Calculated properties

Crystal	Symmetry	System	Method	Remark	Result
GaOSbSr	P6_3mc, No. 186	-	HSE06 with spin–orbit coupling	-	intrinsic Seebeck coefficient along the a axis at 900 K -47 μV/K
Ag2Ga3Zn2	C2/m, No. 12	-	r2SCAN	-	ε_1 at 633 nm -28; imaginary dielectric function ε_2(633 nm) 25
NbRe	Pm-3m	-	r2SCAN	-	ε_2^inter(0.5 eV) 17; ε_2^inter(0.75 eV) 17; ε_2^inter(1 eV) 21; ε_2^inter(1.25 eV) 52; ε_2^inter(1.5 eV) 67; ε_2^inter(2 eV) 28
ZnWN2	P63/mmc	-	r2SCAN	-	u_rms,∥c(Zn, 298 K) 0.070 Å; rms vibrational amplitude of zinc in a direction perpendicular to c at 298 K 0.083 Å; u_rms,∥c(W, 298 K) 0.045 Å; rms vibrational amplitude of tungsten in a direction perpendicular to c at 298 K 0.040 Å; u_rms,∥c(N, 298 K) 0.059 Å; rms vibrational amplitude of nitrogen in a direction perpendicular to c at 298 K 0.061 Å
AgMg2AlS4	I-42m	-	r2SCAN	-	position of the strongest Raman peak 253 cm^-1; % of total integrated Raman intensity in the dominant peak 25; scattering efficiency of the strongest Raman-active phonon 97 ×10⁻⁹ per cm per sr; summed Raman efficiency ΣS_i (all peaks) 380 ×10⁻⁹ per cm per sr; average electronic contribution to the dielectric constant 4.44
Ca5PbS6	C2/m	-	r2SCAN	-	formation energy relative to the convex hull 13 meV atom⁻¹; E_coh 4.73 eV/atom; calculated density 3.49 g/cm³; formation energy per atom including spin-orbit coupling -2.126 eV/atom
HoK2O8PW	Ibca, No. 73	O vacancy	the study of a defect in DD-RSH-CAM (with r²SCAN's lattice and size correction)	4f levels left out	distance of the deepest charge transition level from the closer band edge, calculated with DD-RSH-CAM 4.01 eV; donor ionization energy of the anion vacancy relative to the conduction band edge from DD-RSH-CAM 4.01 eV
CdCu2S2SiTe2	Fmm2, No. 42	-	r2SCAN	-	elastic constant C44 32.2 GPa; elastic constant C55 33.3 GPa; elastic constant C66 15.6 GPa
AcAsCuH	P3m1, No. 156	-	r2SCAN	-	distance between the nearest copper and hydrogen atoms 1.71 Å; distance between the nearest actinium and hydrogen atoms 2.50 Å; distance between the nearest copper and arsenic atoms 2.50 Å
Ca3I2O6Se2	C2/c, No. 15	-	r2SCAN	-	V_zz(Se) -35.9 ×10²¹ V/m²; selenium electric field gradient (EFG) asymmetry parameter 0.17; V_zz(I) 11.0 ×10²¹ V/m²; iodine electric field gradient (EFG) asymmetry parameter 0.81; magnitude of the I quadrupole coupling constant 183 MHz; highest ν_NQR(I) 49.8 MHz
half-Heusler yttrium palladium bismuthide	-	neutral Bi vacancy, 24-atom cell, chemical potentials of the pure elements	MACE-MPA-0 (machine-learned potential)	-	E_f 3.29 eV
Ca3Rh7B2	R-3m	-	r2SCAN	metallic, and in good metals electrons carry most of the heat	bulk modulus divided by modulus of rigidity 2.54; longitudinal wave speed c_L 5.35 km s⁻¹; transverse elastic wave velocity v_t 2.72 km s⁻¹; mean sound speed 3.04 km s⁻¹; Debye temperature 363 K; κ_ph,min 0.96 W/mK
(10-1)-oriented FInS4Sb2 surface	C2/m, No. 12	terminated by S over SbF, from the bulk band edges	HSE06	-	surface ionization energy 6.02 eV
BaHfGe2O7	P21/c	-	r2SCAN	-	magnetic moment per atom 0.00 Bohr magnetons per atom
GaMoTaTi	P4mm, No. 99	-	r2SCAN	-	shear modulus G 87.8 GPa; Young's modulus 226 GPa; ν 0.29; calculated density 10.2 g/cm³; bulk modulus (K) 178 GPa; universal anisotropy index A^U 0.04
CuNbS3	Pnma, No. 62	Cu-on-Nb antisite defect, under the most favorable growth conditions for the defect	r²SCAN with HSE06 band edges	-	formation energy E_f of the defect with charge -1 for a Fermi level at the top of the valence band 2.59 eV; formation energy E_f of the defect with charge -2 for a Fermi level at the top of the valence band 3.42 eV; formation energy E_f of the defect with charge -3 for a Fermi level at the top of the valence band 4.40 eV; formation energy E_f of the defect with charge -4 for a Fermi level at the top of the valence band 5.55 eV
tetragonal CuInS2(110)/cubic RbCl(110)	-	-	r²SCAN+rVV10	-	interfacial work of separation 0.43 J/m²; minimum interfacial distance 2.55 Å; interface dipole Δ 1.95 eV
Y2SnGe2	Cmmm	-	r2SCAN	-	Y 4d electron count per atom (filled states) 2.1; occupied Y 4d band center relative to the Fermi level -2.54 eV; Sn 5s electron count per atom (filled states) 1.5; occupied Sn 5s band center relative to the Fermi level -7.08 eV; Sn 5p electron count per atom (filled states) 2.7; occupied Sn 5p band center relative to the Fermi level -2.65 eV
V2CoPtH	P4/mmm	-	r2SCAN	-	H 1s electron count per atom (filled states) 1.2; occupied H 1s band center relative to the Fermi level -8.20 eV
Co2(TeO3)Cl2	P21/m	-	r²SCAN+U+rVV10 shifted to the HSE06 gap	-	photon energy hν at the 1 per micron onset of direct absorption 4.27 eV; calculated E_onset − E_g 0.15 eV; photon energy hν at the 10 per micron onset of direct absorption 4.75 eV; direct contribution to the absorption coefficient at 589 nm 0.00 per μm; theoretical maximum power conversion efficiency of a 0.5 μm thick solar cell from direct absorption 0.0 %
La2CoAg	P21/m	(110) surface, 10.3 Å film	r2SCAN	-	calculated energy gap 0.00 eV
BaBe2Ir2	Fddd, No. 70	-	r2SCAN	-	formation enthalpy -0.36 eV/atom
AuSiTh	P-6m2, No. 187	-	r2SCAN	-	V_zz(Th) 5.05 ×10²¹ V/m²; thorium electric field gradient (EFG) asymmetry parameter 0.00; magnitude of the Th quadrupole coupling constant 380 MHz; highest ν_NQR(Th) 114 MHz; silicon electric field gradient (EFG) asymmetry parameter 0.00
Cr2IrB2	Immm	-	r2SCAN	-	V_zz(Cr) -0.48 ×10²¹ V/m²; chromium electric field gradient (EFG) asymmetry parameter 0.75; magnitude of the Cr quadrupole coupling constant 1.75 MHz; highest ν_NQR(Cr) 0.952 MHz; V_zz(B) 0.96 ×10²¹ V/m²